{"compound": "InAl3P2As2", "space_group": "R3m, #160", "system": "+1% (0001) biaxial strain", "method": "DFT (r2SCAN)", "energy relative to the unstrained cell [meV/atom]": 2.400, "mean in-plane stress, positive in tension [GPa]": 1.650}
{"compound": "Cr2W5", "space_group": "C2/m, #12", "system": "+2.4% (010) biaxial strain", "method": "SevenNet-l3i5 (machine-learned potential)", "energy relative to the unstrained cell [meV/atom]": 8.815, "mean in-plane stress, positive in tension [GPa]": 4.004}
{"compound": "SrTiPt2Ga", "space_group": "I-4m2, #119", "system": "-1.5% (001) biaxial strain, out-of-plane dimension fixed", "method": "PET-OMAD-S (machine-learned potential)", "energy relative to the unstrained cell [meV/atom]": 6.054, "mean in-plane stress, positive in tension [GPa]": -3.397}
{"compound": "ZrSi2C3", "space_group": "Imm2, #44", "system": "-2.4% (100) biaxial strain", "method": "PET-MAD-S 1.6 (machine-learned potential)", "energy relative to the unstrained cell [meV/atom]": 17.89, "mean in-plane stress, positive in tension [GPa]": -10.20}
{"compound": "ZrPtAl", "space_group": "P-62m, #189", "system": "uniaxially strained by -3% along [1-100]", "method": "CHGNet 0.3.0 (machine-learned potential)", "energy relative to the unstrained cell [meV/atom]": 2.218, "uniaxial stress, positive in tension [GPa]": -1.308}
{"compound": "Sb3Se2", "space_group": "R-3m", "system": "-3.6% biaxial strain in the (0001) plane", "method": "DFT (r2SCAN)", "remark": "doubtful", "energy relative to the unstrained cell [meV/atom]": 16.83}
{"compound": "zinc-blende InP", "space_group": "F-43m", "system": "+5.4% shear strain between [001] and [110]", "method": "DFT-PBEsol", "energy relative to the unstrained cell [meV/atom]": 10.01, "shear stress [GPa]": 2.330}
{"compound": "CePt4In", "space_group": "F-43m, #216", "system": "-1% (001) biaxial strain", "method": "DFT-PBEsol", "energy relative to the unstrained cell [meV/atom]": 2.851, "mean in-plane stress, positive in tension [GPa]": -2.573}
{"compound": "BaTiNb2O8", "space_group": "P-3m1, #164", "system": "uniaxially strained by +1.5% along [11-20]", "method": "rev-vdW-DF2", "energy relative to the unstrained cell [meV/atom]": 0.892, "uniaxial stress, positive in tension [GPa]": 1.149}
{"compound": "Mg2Pd2Al", "space_group": "Immm, #71", "system": "uniaxially strained by +1.5% along [001]", "method": "EAM (force field)", "remark": "doubtful: it relaxed to a cell whose proportions differ from the given one's by over 8%", "energy relative to the unstrained cell [meV/atom]": 0.786, "uniaxial stress, positive in tension [GPa]": 0.875}
{"compound": "2H delafossite YCuO2", "system": "+3.6% [11-20]/[1-100] shear strain", "method": "AM05", "energy relative to the unstrained cell [meV/atom]": 3.641, "shear stress [GPa]": 2.117}
{"compound": "Li3TaO4", "space_group": "C2/m, #12", "system": "-1% (001) biaxial strain", "method": "PET-MAD-S 1.6 (machine-learned potential)", "energy relative to the unstrained cell [meV/atom]": 1.322, "mean in-plane stress, positive in tension [GPa]": -2.330}
{"compound": "MgCd3Zn2S6", "space_group": "P3m1, #156", "system": "-3% (11-20) biaxial strain", "method": "PET-MAD-S 1.6 (machine-learned potential)", "energy relative to the unstrained cell [meV/atom]": 11.21, "mean in-plane stress, positive in tension [GPa]": -2.522}
{"compound": "CrMoRu6", "space_group": "P-6m2", "system": "+1% uniaxial strain along [11-20]", "method": "MACE-MPA-0 (machine-learned potential)", "energy relative to the unstrained cell [meV/atom]": 1.831, "uniaxial stress, positive in tension [GPa]": 4.146}
{"compound": "Si5Ge6C", "space_group": "P3m1, #156", "system": "uniaxially strained by +0.75% along [0001]", "method": "GFN1-xTB (tight binding)", "energy relative to the unstrained cell [meV/atom]": 0.491, "uniaxial stress, positive in tension [GPa]": 0.967}
{"compound": "GeFe2O4", "space_group": "Fd-3m, #227", "system": "-3% (111) biaxial strain", "method": "PET-OMat-S (machine-learned potential)", "energy relative to the unstrained cell [meV/atom]": 15.21, "mean in-plane stress, positive in tension [GPa]": -7.630}
{"compound": "Ba3SrNb2O9", "space_group": "P-3m1, #164", "system": "+4.5% [0001]/[11-20] shear strain", "method": "PET-MAD-S 1.6 (machine-learned potential)", "energy relative to the unstrained cell [meV/atom]": 5.663, "shear stress [GPa]": 2.610}
{"compound": "tetragonal WO3", "space_group": "P4/nmm, #129", "system": "+2.25% [001]/[100] shear strain", "method": "DFT-PBEsol", "energy relative to the unstrained cell [meV/atom]": 1.311, "shear stress [GPa]": 1.349}
{"compound": "Cu3N", "space_group": "Pm-3m", "system": "+1.8% shear strain between [001] and [110]", "method": "PBEsol+U", "energy relative to the unstrained cell [meV/atom]": 0.237, "shear stress [GPa]": 0.305}
{"compound": "AgAuAl2O4", "space_group": "P-6m2, #187", "system": "+3% uniaxial deformation along [0001], cell otherwise fixed", "method": "PBEsol+D3", "energy relative to the unstrained cell [meV/atom]": 14.93, "uniaxial stress, positive in tension [GPa]": 13.97}
{"compound": "LaInF6", "space_group": "Fm-3m", "system": "+2% biaxial strain in the (001) plane, other dimensions held", "method": "DFT (r2SCAN)", "energy relative to the unstrained cell [meV/atom]": 10.40, "mean in-plane stress, positive in tension [GPa]": 3.680}
{"compound": "Hg3Zn5S5Se3", "space_group": "P3m1, #156", "system": "+2.4% (0001) biaxial strain", "method": "DFT (r2SCAN)", "energy relative to the unstrained cell [meV/atom]": 8.608, "mean in-plane stress, positive in tension [GPa]": 2.430}
{"compound": "Ba2Pt3CuSn4", "space_group": "P-4m2", "system": "+4.5% uniaxial strain along [001], other dimensions held", "method": "PET-OMAD-S (machine-learned potential)", "energy relative to the unstrained cell [meV/atom]": 15.72, "uniaxial stress, positive in tension [GPa]": 4.597}
{"compound": "Cd3STe2", "space_group": "Imm2, #44", "system": "-3% (001) biaxial strain", "method": "AM05", "energy relative to the unstrained cell [meV/atom]": 7.632, "mean in-plane stress, positive in tension [GPa]": -1.372}
{"compound": "Ag4SiGeS6", "space_group": "P1, #1", "system": "uniaxially strained by +2% along [100]", "method": "DFT (r2SCAN)", "energy relative to the unstrained cell [meV/atom]": 1.249, "uniaxial stress, positive in tension [GPa]": 0.980}
{"compound": "UMn2Ge2", "space_group": "I4/mmm", "system": "+1.2% biaxial strain in the (001) plane", "method": "hybrid DFT (HSE06)", "remark": "doubtful", "energy relative to the unstrained cell [meV/atom]": 2.767, "mean in-plane stress, positive in tension [GPa]": 1.680}
{"compound": "MoO3", "space_group": "P6_3, #173", "system": "+2.4% (10-10) biaxial strain", "method": "DFT-PBEsol", "energy relative to the unstrained cell [meV/atom]": 7.594, "mean in-plane stress, positive in tension [GPa]": 4.026}
{"compound": "CuSiO3", "space_group": "Pmma", "system": "-2.4% biaxial strain in the (001) plane, other dimensions held", "method": "PET-OMat-S+D3(BJ) (machine-learned potential)", "remark": "not the ground state", "energy relative to the unstrained cell [meV/atom]": 8.661, "mean in-plane stress, positive in tension [GPa]": -5.214}
{"compound": "In2SbGaAlAs5", "space_group": "Cm, #8", "system": "uniaxially strained by +4.5% along [001]", "method": "BEEF-vdW", "energy relative to the unstrained cell [meV/atom]": 8.566, "uniaxial stress, positive in tension [GPa]": 2.262}
{"compound": "MgAgSe2O6", "space_group": "C2/m", "system": "+2.4% uniaxial strain along [100]", "method": "SevenNet-l3i5 (machine-learned potential)", "energy relative to the unstrained cell [meV/atom]": 0.807, "uniaxial stress, positive in tension [GPa]": 0.674}
{"compound": "WPtCu", "space_group": "P4/nmm, #129", "system": "+2% (110) biaxial strain", "method": "MACE-MPA-0 (machine-learned potential)", "energy relative to the unstrained cell [meV/atom]": 7.874, "mean in-plane stress, positive in tension [GPa]": 4.051}
{"compound": "VRuCoSi3", "space_group": "R3m, #160", "system": "+2% (0001) biaxial strain, out-of-plane dimension fixed", "method": "SevenNet-0 (machine-learned potential)", "energy relative to the unstrained cell [meV/atom]": 12.27, "mean in-plane stress, positive in tension [GPa]": 6.476}